Simulation summary

orthorhombic CaGeMgO₄ (space group Pnma), valence-band holes
functional: HSE06 + SOC
Seebeck coefficient at 600 K (doping 1e+18 per cm³): 797 μV/K
Seebeck coefficient at 600 K (doping 1e+19 per cm³): 599 μV/K
Seebeck coefficient at 600 K (doping 1e+20 per cm³): 401 μV/K
Seebeck coefficient at 600 K (doping 1e+21 per cm³): 208 μV/K

monoclinic yttrium niobate (space group P2/c)
functional: r2SCAN meta-GGA
highest polar longitudinal frequency: 842 cm-1

orthorhombic CdSeTe₄Zn₄ (space group Imm2)
functional: r2SCAN and r2SCAN+rVV10
remark: signs depend on the cell's orientation
electrons' part of the Pockels coefficient (r51): 3.57 pm/V
electrons' part of the Pockels coefficient (r13): 3.59 pm/V
electrons' part of the Pockels coefficient (r42): -3.36 pm/V
electrons' part of the Pockels coefficient (r23): -3.40 pm/V
electrons' part of the Pockels coefficient (r33): 0.06 pm/V

monoclinic Au₄Sb₂Sr₃(010) surface (space group C2/m), Au4Sb2Sr3 termination above Au4Sb2Sr3
functional: r2SCAN+rVV10
surface energy: 0.97 J/m²

rhombohedral InSe(0001)/zinc-blende BN(110) junction
functional: r2SCAN+rVV10
work of separation: 0.34 J/m²
shortest distance across: 3.17 Å
interface dipole: -0.18 eV

triclinic CH₄BaN₆O₄ (space group P1̄)
functional: r2SCAN+rVV10
field gradient Vzz (Ba): 6.60 ×10²¹ V/m²
field gradient's asymmetry (Ba): 0.28
quadrupole coupling size (Ba): 37.7 MHz
highest NQR line (Ba): 19.1 MHz
field gradient Vzz (C): 0.88 ×10²¹ V/m²
field gradient's asymmetry (C): 0.81

Rb3Ac3HfO8 (space group R-3m)
functional: r2SCAN shifted to the HSE06 gap
onset of direct absorption at 1 per μm: 4.24 eV
calculated onset above band gap: 0.39 eV
onset of direct absorption at 10 per μm: 5.25 eV
direct absorption at 589 nm: 0.00 per μm
efficiency of an ideal solar cell 0.5 μm thick by direct absorption: 0.0 %

tetragonal HfP₂V₃ (space group I4mm), biaxial ε∥ = +0.75%, (110) plane
functional: PET-OMAD-S (machine-learned potential)
volume: 13.8 Å³ per atom